Computed values

Compound	Space group	Case	Method	Remark	Result
Sr2Ga2SiO7	P21	-	DFT-r2SCAN	without LO-TO splitting	ω$_{max}$(Γ) 996 cm⁻¹
Sr$_{4}$SeS$_{3}$	C2/m	Li$_\text{Sr}$ defect, lattice site 4i, frac. coords [0.37, 0, 0.13]	DD-RSH-CAM	further charges may be stable	double donor level (+/2+) above E$_{v}$ 0.64 eV; double donor level (+/2+) below E$_{c}$ 3.41 eV; transition level (-/+) above E$_{v}$ 0.78 eV; transition level (-/+) below E$_{c}$ 3.27 eV
Mg$_{3}$Nb$_{2}$O$_{8}$	Cmce	-	DFT-r2SCAN	-	ΔE$_{hull}$ 46 meV/atom; cohesive energy per atom 6.09 eV atom⁻¹; crystallographic density D$_{x}$ 4.12 g/cc
Au$_{2}$InGaO$_{4}$	P$\bar{6}$m2	-	DFT-PBEsol	-	lowest ω$_{opt}$(Γ) (< 0 if imaginary) 20.78 cm⁻¹
InGa3P4	P3m1	-	r2SCAN+D3(BJ)	without LO-TO splitting	ω$_{max}$(Γ) 391 cm⁻¹
Nb$_{5}$GaSn$_{2}$	I4/mcm	-	DFT-r2SCAN	-	ρλ along the worst axis 27.4 ×10⁻¹⁶ Ω m²
Al$_{7}$Te$_{10}$	R32	-	r2SCAN+rVV10	without LO-TO splitting	ω$_{max}$(Γ) 399 cm⁻¹
Hf$_{2}$ZrNi$_{4}$Bi$_{2}$Sb$_{2}$	I$\bar{4}$2m	-	DFT-r2SCAN	-	energy offset between the first and second valence bands 0.33 eV